Calculated properties

## FeCo2Al4 in I4/mmm
r²SCAN-L results
formation energy: -0.45 eV per atom

## C8H8N2 in P212121, no. 19
r²SCAN+rVV10 results
distance to the next valence band: 0.00 eV

## Ti3Nb9AlSb3 in R3, no. 146
r²SCAN with the coupling to phonons results
Sommerfeld coefficient γ in r2SCAN: 104.34 mJ/(mol K²)

## Ba2SnSe2S2 in P21/m, no. 11
r²SCAN+rVV10 results
calculated least direct gap with spin-orbit coupling: 2.03 eV

## Sc5Pd4Pt in P4/mmm, no. 123
r²SCAN results
formation energy: -0.99 eV per atom

## Cd2SiO4 in R-3, no. 148
r²SCAN results
volume: 14.2 Å³ per atom

## Ta2Te in C2/m, no. 12
r²SCAN results
permittivity at 633 nm (ε1): 3.2
permittivity at 633 nm (ε2): 20

## Ta2Mo in Cmcm, no. 63
r²SCAN results
field gradient Vzz (Mo): 0.30 ×10²¹ V/m²
field gradient's asymmetry (Mo): 0.86
quadrupole coupling size (Mo): 0.159 MHz
highest NQR line (Mo): 0.043 MHz

## Ra(NH3)2(BH4)2 in Pnc2, no. 30
r²SCAN+rVV10 results
energy above hull: 5 meV/atom
cohesive energy: 3.40 eV/atom
density: 2.53 g/cm³
formation energy with spin-orbit coupling: -0.424 eV/atom

## C15H18N2O in P1, no. 1
r²SCAN+rVV10 results
nearest neighbours (H–N): 1.01 Å
nearest neighbours (C–H): 1.08 Å
nearest neighbours (C–N): 1.36 Å
nearest neighbours (C–C): 1.38 Å
nearest neighbours (C–O): 1.44 Å

## monoclinic Li3BN2, N-site Si, site multiplicity 4, Wyckoff letter e, coordinates 0.49 0.2 0.13
HSE results
remark: further charges may be stable
transition level above valence band (+3/+1): 1.39 eV
transition level below conduction band (+3/+1): 3.31 eV
transition level above valence band (+1/0): 2.20 eV
transition level below conduction band (+1/0): 2.50 eV
transition level above valence band (0/-1): 2.45 eV
transition level below conduction band (0/-1): 2.25 eV

## Ba3AlHO4 in Pnma, no. 62
r²SCAN results
energy above hull: 0.0 meV/atom
cohesive energy: 5.31 eV/atom
density: 5.39 g/cm³

## ε-Ag2V4O11 in C2/m
r²SCAN+SOC results
remark: The undoped crystal's own electrons and holes change the coefficient by 10 μV/K or more up to 10¹⁸ per cm³ at 600 K and up to 10²⁰ at 900 K, and the second set's often at heavier doping and lower temperature too. Those values, of which some even have their sign reversed, hang on the gap, and on giving electrons and holes the same relaxation time. r2SCAN usually makes a gap too narrow. HSE06 gives these bands a gap of 1.87 eV
undoped Seebeck coefficient (600 K): -312 μV/K
undoped Seebeck coefficient (900 K): -287 μV/K

## ZrCoGe in P-62m, no. 189
r²SCAN results
states at the Fermi level per eV per atom of its element (Zr 4d): 0.33
states at the Fermi level per eV per atom of its element (Co 3d): 0.56
states at the Fermi level per eV per atom of its element (Ge 4s): 0.020
states at the Fermi level per eV per atom of its element (Ge 4p): 0.14

## GaC3H7S2 in P-1, no. 2
r²SCAN+rVV10 results
energy above hull: 113 meV/atom
cohesive energy: 3.96 eV/atom
density: 2.04 g/cm³

## Al0.1875In0.8125P/InP0.5625As0.4375 heterojunction (substrate: InP(110))
HSE06+SOC results
electron barrier from the first layer into the second: -0.332 eV
hole barrier from the first layer into the second: -0.363 eV
calculated first layer's gap: 1.614 eV
calculated second layer's gap: 0.919 eV